Calculated properties

Task: estimate the r2SCAN+rVV10 shifted to the HSE06 gap result for Cd2Te3Zn (space group No. 9).
Answer: calculated onset energy in excess of the band gap E_g 0.04 eV, lowest photon energy with direct absorption coefficient α_dir ≥ 10 μm⁻¹ 2.95 eV, direct-transition absorption coefficient α(589 nm) 3.5 per μm and ideal solar cell efficiency η (thickness L = 0.5 μm, direct absorption) 25.8 %

Task: estimate the r2SCAN+rVV10 result for a P-421m BaTe3(100)/R-3m Sr3P2O8(0001) junction.
Answer: W_sep 0.21 J m-2, shortest distance across the interface 3.14 angstrom and interfacial dipole shift 0.63 eV

Q: What does r2SCAN give for CSe5Ti4 (space group No. 12)?
A: The mean net atomic charge of Ti from Bader analysis is 1.66 e, the mean net atomic charge of C from Bader analysis is -2.06 e and the mean net atomic charge of Se from Bader analysis is -0.91 e.

Task: estimate the r2SCAN result for GeO2 (space group C2).
Answer: hole effective mass at 2° from the c axis 2.3 m_0, m_h at 2° to the (100) plane normal 18 m_0 and hole effective mass along b 21 m_0

Task: estimate the r2SCAN+rVV10 result for PaRb4S8Y3 (space group No. 166).
Answer: ΔH_f -2.05 eV atom⁻¹

Q: What does r2SCAN+rVV10 shifted to the HSE06 gap give for C8H11Br3Ti (space group No. 2)?
A: The lowest photon energy with direct absorption coefficient α_dir ≥ 1 μm⁻¹ is 3.32 eV, the calculated onset energy in excess of the band gap E_g is 0.02 eV, the lowest photon energy with direct absorption coefficient α_dir ≥ 10 μm⁻¹ is 3.49 eV, the direct-transition absorption coefficient α(589 nm) is 0.00 per μm and the ideal solar cell efficiency η (thickness L = 0.5 μm, direct absorption) is 2.1 %.

Q: What does r2SCAN give for GaTi2Zn2 (space group No. 65)?
A: The lightness (L*) is 77, the CIE a* is 4, the CIE b* is 2 and the CIELAB chroma is 5.

Q: What does r2SCAN give for CdClO4Tc (space group No. 12)?
A: The average Bader volume per Cd atom is 15.3 Å3, the average Bader volume per Tc atom is 11.5 Å3, the average Bader volume per O atom is 17.9 Å3 and the average Bader volume per Cl atom is 33.8 Å3.